Simulation summary

Within rev-vdW-DF2, ordered Bi2Te1.5S1.5 (R3m) is found to have a unit-cell volume (hexagonal axes) of 908.4 Å³ and a number of atoms in the cell of 30.
Pt2Ni9Ge (P4/mmm) was studied in SevenNet-l3i5 (machine-learned potential), where its volume of the unit cell equals 141.3 Å³ and its number of atoms in the cell equals 12.